Simulation summary

Formula, Symmetry, Functional, Remark, E_f [eV per atom]
Zn3CdIn2P2N8, P1, r2SCAN+SOC, -, -0.38
Y2In2Te3Se, R3m, DFT (r2SCAN), -, -1.24
weissbergite (TlSbS2), P-1, SCAN, -, -0.36
Nb-Au compound NbAu2, I4/mmm, hybrid DFT (HSE06), doubtful: it includes the strain energy of another functional's geometry, 0.00
Ru-Pt-Pd-Cu compound RuPtPdCu, F-43m, DFT (r2SCAN), -, 0.16
Fe-Hf-Sn compound Fe2HfSn, Fm-3m, DFT (r2SCAN), -, -0.09
Zr-V-Ni-Ga compound ZrV3Ni8Ga4, Pm-3m, DFT (r2SCAN), -, -0.37
InNF, C2/m, r2SCAN+rVV10, -, -1.19
NaRuO3, P-31c, DFT (r2SCAN), -, -1.40
hafnium tantalum carbide (Hf4TaC5), I4/m, DFT (r2SCAN), -, -1.09
GaTeCl, Pnnm, r2SCAN+rVV10, -, -0.88
Nb2Zn, I4/mcm, DFT-PBEsol, -, 0.02